When Ag2Cu3F8 (C2/m) is calculated with r2SCAN, the gap slope with pressure is -45.8 meV/GPa, the calculated gap slope with log volume is 1.35 eV, the calculated least direct gap slope with log volume is 1.11 eV, the log moment slope with log volume is 0.00 and the hydrostatic bulk modulus is 29.5 GPa.
When MgHfN2 (R-3m) is calculated with r2SCAN, the gap slope with pressure is -10.8 meV/GPa, the calculated gap slope with log volume is 2.11 eV, the calculated least direct gap slope with log volume is 1.42 eV and the hydrostatic bulk modulus is 195 GPa.
We ran r2SCAN on CuMgScSe3 (P21/m) and found that its gap slope with pressure is -12.7 meV/GPa, its calculated gap slope with log volume is 0.77 eV, its calculated least direct gap slope with log volume is 0.74 eV and its hydrostatic bulk modulus is 61.1 GPa.
When C8H8O6Zn (C2/c) is calculated with r²SCAN+rVV10, the gap slope with pressure is -56.7 meV/GPa, the calculated gap slope with log volume is 1.60 eV, the calculated least direct gap slope with log volume is 1.60 eV and the hydrostatic bulk modulus is 28.2 GPa.